First-principles data

- thallium cobalt chloride (Tl₈Co₃Cl₁₄) (#46): r2SCAN+U+rVV10 total magnetic moment per atom 0.00 Bohr magnetons per atom
- tungsten nickel phosphide (W₄NiP) (#124): r2SCAN meta-GGA calculated energy gap 0.00 eV
- copper tin oxide (CuSnO₂) (#99), 2D sheet, 1 layer: DFT-LDA (remark: doubtful) cleaving energy 0.46 J m⁻²
- fluorite-type SnO2 (Fm-3m): DFT (PBEsol) ΔE relative to the rutile structure 219.9 meV per atom